Calculated properties

| Compound | Space group | Functional | Result |
|---|---|---|---|
| Ni₂KSe₃ | R3̄m | PBE | unit cell volume (hexagonal axes, 36 atoms) 860.4 Å³; volume per atom 23.90 Å³ |
| In4S3 | Pnma | r²SCAN | conventional cell volume 801.4 Å³; number of atoms in the cell 28 |
| C₁₄H₁₈N₁₂O₈Zn | P1̄ | r²SCAN+rVV10 | volume of the conventional unit cell 509.9 Å³; number of formula units Z 1; volume per atom 9.620 Å³ |
| Pb7PtI16 | P-1 | rev-vdW-DF2 | volume of the conventional unit cell (Z = 1) 998.9 Å³; volume per atom 41.62 Å³ |
| AgTaO3 | R-3c | MACE-MPA-0 (machine-learned potential) | unit-cell volume (hexagonal axes, Z = 6) 375.2 Å³ |
| NbCsS₂ | P6̄m2 | HSE03 | unit-cell volume 88.75 Å³; number of atoms in the cell 4 |
| GaLaTeO₆ | P312 | HSE06 | unit cell volume 119.9 Å³; number of formula units Z 1 |
| Co₈NbY₃ | R3m | r²SCAN | volume of the conventional unit cell (hexagonal axes) 528.8 Å³; number of atoms in the cell 36 |
| CuZr | Pm-3m | PBEsol | conventional cell volume (Z = 1) 33.60 Å³ |
| Pa₂CrNa₂Se₆ | P1̄ | r²SCAN+rVV10 | unit-cell volume 297.4 Å³; number of atoms in the cell 11; volume per atom 27.04 Å³ |
| Rb2CuAuH6 | I4/mmm | r²SCAN | unit-cell volume (20 atoms) 301.4 Å³; volume per atom 15.07 Å³ |
| Ga₅AlN₆ | Cm | PET-OMAD-S (machine-learned potential) | volume of the conventional unit cell (Z = 2) 269.5 Å³ |
| Zr₅Si₃S | P6₃/mcm | r²SCAN | unit cell volume 328.7 Å³; number of formula units Z 2; volume per atom 18.26 Å³ |
| WRh2Cu | Pmmm | PET-MAD-S 1.6 (machine-learned potential) | unit cell volume (4 atoms) 55.43 Å³ |
| PtPd₆Rh | P4/mmm | r²SCAN | unit cell volume (8 atoms) 119.1 Å³ |
| OsRe₃Hf₂ | Ama2 | r²SCAN | cell volume (24 atoms) 407.0 Å³ |
| WMoO6 | P4mm | LDA+U | unit cell volume 109.3 Å³; number of formula units Z 1 |
| Hf₃ZrN₄ | Pm3̄m | PW91 | volume of the unit cell 94.42 Å³; number of formula units Z 1; volume per atom 11.80 Å³ |
| HgTeS2 | C2/m | rVV10 | volume of the unit cell 207.9 Å³; number of atoms in the cell 8 |
| Sc4AsP2Bi | P2/m | PET-MAD-S 1.6 (machine-learned potential) | conventional cell volume (Z = 1) 168.6 Å³ |
| Ti2Nb2Cu3 | P3m1 | PBEsol | cell volume V 100.9 Å³; number of atoms in the cell 7; volume per atom 14.41 Å³ |
| Zn₂HgCd₃Te₃Se₃ | Cm | LDA | unit cell volume 682.7 Å³; number of formula units Z 2 |
| PdPtFe₂ | I4/mmm | SevenNet-0 (machine-learned potential) | cell volume V 442.3 Å³; number of formula units Z 8 |
| Si₃CO₄ | Cmcm | r²SCAN | unit cell volume 768.6 Å³; number of formula units Z 8 |